DFT results

TaPt3Zn2 in P4/mmm | r2SCAN | states at Fermi level with spin-orbit coupling 0.35 per eV per atom | cohesive energy with spin-orbit coupling 4.96 eV/atom
CsAgS in P-6m2 | PBEsol (remark: without LO-TO splitting) | top optical phonon 205 cm⁻¹
SrAlB3O7 in Cmme, (110) slab, top layer half a layer of BO, then O | r2SCAN | calculated gap at face 5.28 eV
Sr2Rh4ZnSn3 in P-4m2 | r2SCAN | interband ε2 (0.5 eV) 78 | interband ε2 (0.75 eV) 45 | interband ε2 (1 eV) 34 | interband ε2 (1.25 eV) 29 | interband ε2 (1.5 eV) 19 | interband ε2 (2 eV) 15
Ni2Pt in Cm | r2SCAN | states at Fermi level with spin-orbit coupling 0.96 per eV per atom | cohesive energy with spin-orbit coupling 4.78 eV/atom
Ti2TlC in P63/mmc | r2SCAN with spin–orbit coupling (remark: The undoped crystal's own electrons and holes change the coefficient by 10 μV/K or more up to 10²¹ per cm³ at 300 K, up to 10²¹ at 600 K and up to 10²¹ at 900 K, and the second set's often at heavier doping and lower temperature too. Those values hang on the overlap, and on giving electrons and holes the same relaxation time. r2SCAN can close a real gap. HSE06 gives these bands no gap) | undoped Seebeck coefficient (300 K) 10 μV/K | undoped Seebeck coefficient (600 K) 21 μV/K | undoped Seebeck coefficient (900 K) 29 μV/K
Sc2CuAl9 in P4/mmm | r2SCAN | resistivity times mean free path along worst axis 23.8 ×10⁻¹⁶ Ω m²
BaMo2O2(P2O7)2 in P2_1/c | r2SCAN+U shifted to the HSE06 gap | refractive index at long wavelengths 1.81 | electronic permittivity 3.26 | refractive index at 589 nm 1.84 | birefringence at long wavelengths 0.106 | birefringence at 589 nm 0.116 | Abbe number 30